Simulation summary

compound & space group & functional & result \\
\hline
Cd3MgS4 & R3m, No. 160 & MACE-MPA-0 (machine-learned potential) & conventional cell volume (hexagonal axes) 612.0 Å³; number of formula units Z 3 \\
HgRbF3 & P6_3/mmc, No. 194 & r2SCAN+rVV10 & conventional cell volume (10 atoms) 188.9 Å³ \\